Simulation summary

At the r2SCAN level, Fe2OsAl (P42/mmc) shows a modulus of rigidity (G) of 89 GPa and a modulus of elasticity of 235 GPa.